zirconium iridium silicide ZrIrSi (P$\bar{6}$2m, No. 189) by r²SCAN → plasma frequency 2.58 eV, rms Fermi velocity 2.95 ×10⁵ m/s, resistivity times mean free path 23.7 ×10⁻¹⁶ Ω m², lowest plasma frequency 2.14 eV, highest plasma frequency 3.29 eV, resistivity times mean free path along best axis 16.3 ×10⁻¹⁶ Ω m²
BaAg$_{9}$In$_{2}$ intermetallic (R$\bar{3}$m, No. 166) by r²SCAN → plasma frequency 4.27 eV, rms Fermi velocity 6.61 ×10⁵ m/s, resistivity times mean free path 19.8 ×10⁻¹⁶ Ω m², lowest plasma frequency 4.00 eV, highest plasma frequency 4.77 eV, resistivity times mean free path along best axis 15.9 ×10⁻¹⁶ Ω m²
calcium gallium silicide CaGa$_{2}$Si$_{2}$ (P$\bar{3}$m1, No. 164) by r²SCAN → plasma frequency 2.65 eV, rms Fermi velocity 6.13 ×10⁵ m/s, resistivity times mean free path 45.3 ×10⁻¹⁶ Ω m², lowest plasma frequency 2.31 eV, highest plasma frequency 2.80 eV, resistivity times mean free path along best axis 41.2 ×10⁻¹⁶ Ω m²
Sr8AsP5 (I-4) by r2SCAN+rVV10 → plasma frequency 1.72 eV, rms Fermi velocity 1.80 ×10⁵ m/s, resistivity times mean free path 34.2 ×10⁻¹⁶ Ω m², lowest plasma frequency 1.71 eV, highest plasma frequency 1.72 eV, resistivity times mean free path along best axis 34.1 ×10⁻¹⁶ Ω m²
Ti$_{5}$NiRu$_{4}$ intermetallic (P4/mmm, No. 123) by r²SCAN → plasma frequency 3.00 eV, rms Fermi velocity 3.79 ×10⁵ m/s, resistivity times mean free path 25.1 ×10⁻¹⁶ Ω m², lowest plasma frequency 2.73 eV, highest plasma frequency 3.13 eV, resistivity times mean free path along best axis 24.4 ×10⁻¹⁶ Ω m²
TiVMn2As4 (P2/m) by r²SCAN → plasma frequency 3.28 eV, rms Fermi velocity 3.90 ×10⁵ m/s, resistivity times mean free path 19.4 ×10⁻¹⁶ Ω m², lowest plasma frequency 2.90 eV, highest plasma frequency 3.58 eV, resistivity times mean free path along best axis 16.3 ×10⁻¹⁶ Ω m²
RuPdAl2 (P4/mmm) by r²SCAN → plasma frequency 4.99 eV, rms Fermi velocity 8.71 ×10⁵ m/s, resistivity times mean free path 18.4 ×10⁻¹⁶ Ω m², lowest plasma frequency 4.96 eV, highest plasma frequency 5.07 eV, resistivity times mean free path along best axis 17.6 ×10⁻¹⁶ Ω m²
La3Cu4Zn4 (Immm) by r²SCAN → plasma frequency 4.23 eV, rms Fermi velocity 4.85 ×10⁵ m/s, resistivity times mean free path 14.2 ×10⁻¹⁶ Ω m², lowest plasma frequency 3.49 eV, highest plasma frequency 4.63 eV, resistivity times mean free path along best axis 12.0 ×10⁻¹⁶ Ω m²
PbCl3F4 (P-1) by r2SCAN+rVV10 → plasma frequency 0.57 eV, rms Fermi velocity 1.12 ×10⁵ m/s, resistivity times mean free path 215 ×10⁻¹⁶ Ω m², lowest plasma frequency 0.34 eV, highest plasma frequency 0.70 eV, resistivity times mean free path along best axis 134 ×10⁻¹⁶ Ω m²
Ba$_{3}$Mg$_{2}$Ag$_{7}$ intermetallic (R$\bar{3}$m, No. 166) by r²SCAN → plasma frequency 3.31 eV, rms Fermi velocity 5.17 ×10⁵ m/s, resistivity times mean free path 25.4 ×10⁻¹⁶ Ω m², lowest plasma frequency 3.09 eV, highest plasma frequency 3.41 eV, resistivity times mean free path along best axis 24.9 ×10⁻¹⁶ Ω m²
samarium platinum arsenide SmPtAs (P6$_{3}$/mmc, No. 194) by r²SCAN → plasma frequency 2.64 eV, rms Fermi velocity 4.67 ×10⁵ m/s, resistivity times mean free path 36.9 ×10⁻¹⁶ Ω m², lowest plasma frequency 2.62 eV, highest plasma frequency 2.68 eV, resistivity times mean free path along best axis 27.8 ×10⁻¹⁶ Ω m²
Sr$_{5}$In$_{9}$ intermetallic (R$\bar{3}$m, No. 166) by r²SCAN → plasma frequency 3.25 eV, rms Fermi velocity 5.57 ×10⁵ m/s, resistivity times mean free path 28.0 ×10⁻¹⁶ Ω m², lowest plasma frequency 1.70 eV, highest plasma frequency 3.80 eV, resistivity times mean free path along best axis 21.3 ×10⁻¹⁶ Ω m²
YPdPtIn intermetallic (P$\bar{3}$m1, No. 164) by r²SCAN → plasma frequency 4.74 eV, rms Fermi velocity 5.66 ×10⁵ m/s, resistivity times mean free path 13.5 ×10⁻¹⁶ Ω m², lowest plasma frequency 3.58 eV, highest plasma frequency 5.22 eV, resistivity times mean free path along best axis 11.3 ×10⁻¹⁶ Ω m²
In$_{3}$Ga intermetallic (Fm$\bar{3}$m, No. 225) by r²SCAN → plasma frequency 9.65 eV, rms Fermi velocity 14.2 ×10⁵ m/s, resistivity times mean free path 7.81 ×10⁻¹⁶ Ω m²
CaLaNi$_{2}$Pt$_{6}$B$_{2}$ (Cmmm, No. 65) by r²SCAN → plasma frequency 2.78 eV, rms Fermi velocity 3.34 ×10⁵ m/s, resistivity times mean free path 24.4 ×10⁻¹⁶ Ω m², lowest plasma frequency 2.53 eV, highest plasma frequency 2.98 eV, resistivity times mean free path along best axis 22.2 ×10⁻¹⁶ Ω m²
barium calcium germanide BaCa$_{4}$Ge$_{3}$ (P4/mmm, No. 123) by r²SCAN → plasma frequency 1.39 eV, rms Fermi velocity 2.56 ×10⁵ m/s, resistivity times mean free path 69.1 ×10⁻¹⁶ Ω m², lowest plasma frequency 0.88 eV, highest plasma frequency 1.58 eV, resistivity times mean free path along best axis 53.1 ×10⁻¹⁶ Ω m²
Sr$_{3}$Pt$_{3}$Cu intermetallic (C2/m, No. 12) by r²SCAN → plasma frequency 2.53 eV, rms Fermi velocity 5.02 ×10⁵ m/s, resistivity times mean free path 40.7 ×10⁻¹⁶ Ω m², lowest plasma frequency 1.91 eV, highest plasma frequency 3.22 eV, resistivity times mean free path along best axis 28.3 ×10⁻¹⁶ Ω m²
Au$_{2}$HfIn intermetallic (P4/mmm, No. 123) by r²SCAN → plasma frequency 5.63 eV, rms Fermi velocity 7.55 ×10⁵ m/s, resistivity times mean free path 12.3 ×10⁻¹⁶ Ω m², lowest plasma frequency 4.79 eV, highest plasma frequency 6.00 eV, resistivity times mean free path along best axis 10.6 ×10⁻¹⁶ Ω m²
Sr$_{2}$Eu$_{2}$P$_{2}$O (I4/mmm, No. 139) by r2SCAN+rVV10 → plasma frequency 0.57 eV, rms Fermi velocity 2.10 ×10⁵ m/s, resistivity times mean free path 353 ×10⁻¹⁶ Ω m², lowest plasma frequency 0.48 eV, highest plasma frequency 0.61 eV, resistivity times mean free path along best axis 320 ×10⁻¹⁶ Ω m²
titanium iron silicide Ti$_{3}$Fe$_{4}$Si$_{4}$ (Immm, No. 71) by r²SCAN → plasma frequency 2.33 eV, rms Fermi velocity 2.23 ×10⁵ m/s, resistivity times mean free path 22.3 ×10⁻¹⁶ Ω m², lowest plasma frequency 1.97 eV, highest plasma frequency 2.50 eV, resistivity times mean free path along best axis 19.9 ×10⁻¹⁶ Ω m²
MgAg$_{6}$ intermetallic (R$\bar{3}$m, No. 166) by r²SCAN → plasma frequency 8.25 eV, rms Fermi velocity 12.7 ×10⁵ m/s, resistivity times mean free path 9.48 ×10⁻¹⁶ Ω m², lowest plasma frequency 8.01 eV, highest plasma frequency 8.36 eV, resistivity times mean free path along best axis 9.22 ×10⁻¹⁶ Ω m²
LaCoSiN (P4/nmm) by r²SCAN → plasma frequency 3.41 eV, rms Fermi velocity 4.35 ×10⁵ m/s, resistivity times mean free path 19.2 ×10⁻¹⁶ Ω m², lowest plasma frequency 3.31 eV, highest plasma frequency 3.59 eV, resistivity times mean free path along best axis 18.0 ×10⁻¹⁶ Ω m²
Ti$_{4}$Ni$_{3}$Ga intermetallic (R$\bar{3}$m, No. 166) by r²SCAN → plasma frequency 2.30 eV, rms Fermi velocity 1.62 ×10⁵ m/s, resistivity times mean free path 17.1 ×10⁻¹⁶ Ω m², lowest plasma frequency 1.58 eV, highest plasma frequency 2.59 eV, resistivity times mean free path along best axis 13.6 ×10⁻¹⁶ Ω m²
La$_{2}$Cu$_{3}$Zn$_{5}$ intermetallic (Ibam, No. 72) by r²SCAN → plasma frequency 2.99 eV, rms Fermi velocity 3.50 ×10⁵ m/s, resistivity times mean free path 21.1 ×10⁻¹⁶ Ω m², lowest plasma frequency 2.34 eV, highest plasma frequency 3.55 eV, resistivity times mean free path along best axis 15.8 ×10⁻¹⁶ Ω m²